Calculated properties

* GaAsO3 (space group Cm): r2SCAN highest polar longitudinal optical phonon frequency 775 1/cm
* Mg4B6O13 (space group #217): r2SCAN highest polar longitudinal optical phonon frequency 1194 1/cm
* NbSb3(PO4)6 (space group #146): r2SCAN highest polar longitudinal optical phonon frequency 1243 1/cm
* In2Te2S (space group I41md): r²SCAN and r²SCAN+rVV10 highest polar longitudinal optical phonon frequency 350 1/cm
* AgInSnTe4 (space group #82): r²SCAN and r²SCAN+rVV10 highest polar longitudinal optical phonon frequency 195 1/cm
* HgZn3S4 (space group #31): r2SCAN highest polar longitudinal optical phonon frequency 340 1/cm
* HfTiS4 (space group #10): r²SCAN and r²SCAN+rVV10 highest polar longitudinal optical phonon frequency 364 1/cm
* K2UBr5 (space group #62): r²SCAN+U and PBEsol+U highest polar longitudinal optical phonon frequency 165 1/cm